Computed values

Formula & Space group & Functional & Result \\
\hline
MnRb$_2$Br$_4$ & P2$_1$/m & r2SCAN+U+rVV10 & cell volume (14 atoms) 494.2 Å³; volume per atom 35.30 Å³ \\
Ga$_5$N$_2$Sb$_3$ & R3m & HISS & unit cell volume (hexagonal axes) 628.0 Å³; number of atoms in the cell 30 \\
WSnNa$_2$O$_6$ & R$\bar{3}$ & PET-OMat-S (machine-learned potential) & unit cell volume (hexagonal axes) 365.9 Å³; number of formula units Z 3 \\
Mo3S5Te & P31m & rVV10 & unit cell volume (Z = 1) 184.4 Å³ \\
Pb$_2$PdZr & P4/nmm & PBEsol & cell volume (Z = 2) 175.5 Å³ \\
MgZn5Se3Te3 & P3m1 & PET-OMAD-S+D3(BJ) (machine-learned potential) & volume of the unit cell (12 atoms) 299.8 Å³ \\
AlTi$_2$C MAX phase & - & PET-OMat-S (machine-learned potential) & unit-cell volume 112.0 Å³; number of atoms in the cell 8 \\
Hg4CdTe5 & Imm2 & vdW-DF-cx & volume of the unit cell 684.1 Å³; number of formula units Z 2 \\
SnNi$_2$MnN & P4/mmm & PBEsol & volume of the unit cell (Z = 1) 57.46 Å³ \\
yuanjiangite (SnAu) & - & BLYP & unit cell volume (Z = 2) 104.7 Å³ \\
Cd2Sn2As2PSb & C2 & r²SCAN & unit-cell volume 465.9 Å³; number of formula units Z 2 \\
CsFrSe$_2$ & I$\bar{4}$m2 & r²SCAN & volume of the conventional unit cell (8 atoms) 468.2 Å³ \\
α-Cr & - & MACE-MPA-0 (machine-learned potential) & volume of the conventional unit cell 23.52 Å³; number of atoms in the cell 2 \\
NiBa$_2$Ge$_3$ & P$\bar{6}$2m & r²SCAN & cell volume V (6 atoms) 156.7 Å³ \\
Sc$_3$SeBr$_4$Cl$_3$ & P3m1 & r2SCAN+rVV10 & cell volume 302.3 Å³; number of formula units Z 1 \\
C$_{13}$H$_9$BrN$_2$O$_2$Te & P2$_1$/c & r2SCAN+D3(BJ)-ATM & unit cell volume (112 atoms) 1245 Å³ \\
RuMo2Si6 & P-3m1 & PBEsol & conventional cell volume 136.4 Å³; number of atoms in the cell 9 \\
BiTlNa$_2$I$_6$ & R3 & PET-OMat-S (machine-learned potential) & volume of the unit cell (hexagonal axes, 30 atoms) 1317 Å³; volume per atom 43.89 Å³ \\
ZrSn2S4Se2 & P3m1 & PET-OMat-S+D3(BJ) (machine-learned potential) & conventional cell volume 209.2 Å³; number of formula units Z 1 \\
Be2Cd3SSe4 & I-4m2 & PBEsol & unit-cell volume (Z = 2) 450.9 Å³; volume per atom 22.55 Å³ \\
Au2PbSb & P4/mmm & rMS-RPBEl & volume of the unit cell (4 atoms) 96.25 Å³ \\
Hf2ZrNi9 & P4/mmm & r²SCAN & cell volume 152.2 Å³; number of formula units Z 1 \\
CuRbCl$_3$ & Pbcn & r2SCAN+U+rVV10 & unit-cell volume (20 atoms) 494.0 Å³ \\
InLi$_2$La & Fm$\bar{3}$m & PBEsol & volume of the conventional unit cell 347.3 Å³; number of formula units Z 4; volume per atom 21.71 Å³ \\
CdLiBr$_3$ & C2/m & optB88-vdW & unit cell volume 594.6 Å³; number of formula units Z 4 \\
Ta$_2$Li$_{16}$N$_8$O & R$\bar{3}$ & MACE-MPA-0 (machine-learned potential) & unit-cell volume (hexagonal axes) 802.2 Å³; number of atoms in the cell 81 \\
Rh$_3$MgH & Pm$\bar{3}$m & r²SCAN & unit cell volume (5 atoms) 59.40 Å³; volume per atom 11.88 Å³ \\
BiBaSbO$_6$ & P312 & PBEsol & unit cell volume 148.8 Å³; number of formula units Z 1; volume per atom 16.54 Å³ \\
SnHfSe$_3$Te & P3m1 & r2SCAN+D3(BJ) & volume of the conventional unit cell 162.8 Å³; number of atoms in the cell 6 \\
NbIrO2Cl4 & No. 12 & r2SCAN+rVV10 & conventional cell volume (Z = 2) 328.2 Å³; volume per atom 20.51 Å³ \\
CrFePt2 & P4/mmm & PET-OMat-S (machine-learned potential) & unit cell volume 53.27 Å³; number of formula units Z 1 \\
Te & Pm$\bar{3}$m & r²SCAN & unit cell volume 32.45 Å³; number of atoms in the cell 1 \\